{"compound": "S2 Se4 Ta3", "space_group": "P3m1", "method": "r2SCAN+rVV10", "magnetization [T]": 0.13, "P(E_F) [%]": -37}